DFT results

formula & symmetry & functional & remark & result \\
\hline
double perovskite Ba2O6ScTa & Fm-3m, cubic & r2SCAN & - & electronic dielectric constant 4.55; lattice contribution to the permittivity ε_latt 33.9; refractive index 2.13; birefringence 0.000; sub-bandgap reflectance 0.131; αel 18.1 Å³ per formula unit \\
BeAu/O-terminated diamond (100) interface & - & r²SCAN with HSE06 band edges & this method failed its lab check & electron barrier height 3.13 eV; hole barrier height 2.17 eV \\